First-principles data

Nb4 Pd3 Se12 (C2/m, No. 12) | r2SCAN+rVV10 | mean atoms-in-molecules (AIM) basin volume for Pd: 17.1 Å³ | mean atoms-in-molecules (AIM) basin volume for Nb: 13.1 Å³ | mean atoms-in-molecules (AIM) basin volume for Se: 26.4 Å³
Ru2 Si2 Sr1 (Fddd, No. 70) | r²SCAN | mean atoms-in-molecules (AIM) basin volume for Sr: 18.6 Å³ | mean atoms-in-molecules (AIM) basin volume for Ru: 23.3 Å³ | mean atoms-in-molecules (AIM) basin volume for Si: 15.7 Å³
Ag1 Br6 Mn1 Rb1 (P312, No. 149) | r2SCAN+U+rVV10 | mean atoms-in-molecules (AIM) basin volume for Rb: 29.7 Å³ | mean atoms-in-molecules (AIM) basin volume for Ag: 16.6 Å³ | mean atoms-in-molecules (AIM) basin volume for Mn: 11.7 Å³ | mean atoms-in-molecules (AIM) basin volume for Br: 38.6 Å³
double perovskite Ca2InTaO6 | r²SCAN | mean atoms-in-molecules (AIM) basin volume for Ca: 11.6 Å³ | mean atoms-in-molecules (AIM) basin volume for In: 11.3 Å³ | mean atoms-in-molecules (AIM) basin volume for Ta: 8.9 Å³ | mean atoms-in-molecules (AIM) basin volume for O: 13.6 Å³
Al4 Ba2 In3 Mg1 (P-4m2, No. 115) | r²SCAN | mean atoms-in-molecules (AIM) basin volume for Ba: 28.4 Å³ | mean atoms-in-molecules (AIM) basin volume for Mg: 9.1 Å³ | mean atoms-in-molecules (AIM) basin volume for In: 33.5 Å³ | mean atoms-in-molecules (AIM) basin volume for Al: 24.8 Å³
Ag1 In2 Na1 S4 (I-4, No. 82) | r2SCAN+rVV10 | mean atoms-in-molecules (AIM) basin volume for Na: 9.8 Å³ | mean atoms-in-molecules (AIM) basin volume for Ag: 23.7 Å³ | mean atoms-in-molecules (AIM) basin volume for In: 19.2 Å³ | mean atoms-in-molecules (AIM) basin volume for S: 32.5 Å³
Ca2 La1 Sc1 Se4 (P2/m, No. 10) | r2SCAN+rVV10 | mean atoms-in-molecules (AIM) basin volume for Ca: 13.7 Å³ | mean atoms-in-molecules (AIM) basin volume for La: 22.2 Å³ | mean atoms-in-molecules (AIM) basin volume for Sc: 12.7 Å³ | mean atoms-in-molecules (AIM) basin volume for Se: 34.1 Å³
Al9 Ga3 O19 Sr1 (P63/mmc, No. 194) | r²SCAN | mean atoms-in-molecules (AIM) basin volume for Sr: 15.7 Å³ | mean atoms-in-molecules (AIM) basin volume for Ga: 8.3 Å³ | mean atoms-in-molecules (AIM) basin volume for Al: 3.1 Å³ | mean atoms-in-molecules (AIM) basin volume for O: 12.3 Å³
Fe2 Ir1 Ta1 (P4/mmm, No. 123) | r²SCAN | mean atoms-in-molecules (AIM) basin volume for Ta: 12.8 Å³ | mean atoms-in-molecules (AIM) basin volume for Fe: 11.3 Å³ | mean atoms-in-molecules (AIM) basin volume for Ir: 19.1 Å³
Au1 La4 Sn8 (Pmm2, No. 25) | r²SCAN | mean atoms-in-molecules (AIM) basin volume for La: 24.5 Å³ | mean atoms-in-molecules (AIM) basin volume for Au: 26.8 Å³ | mean atoms-in-molecules (AIM) basin volume for Sn: 31.7 Å³
Ag1 Cr1 Ti1 (P4/nmm, No. 129) | r²SCAN | mean atoms-in-molecules (AIM) basin volume for Ti: 12.2 Å³ | mean atoms-in-molecules (AIM) basin volume for Cr: 15.3 Å³ | mean atoms-in-molecules (AIM) basin volume for Ag: 19.6 Å³
Ba3 In1 Rh3 (Cmcm, No. 63) | r²SCAN | mean atoms-in-molecules (AIM) basin volume for Ba: 28.0 Å³ | mean atoms-in-molecules (AIM) basin volume for Rh: 27.4 Å³ | mean atoms-in-molecules (AIM) basin volume for In: 26.1 Å³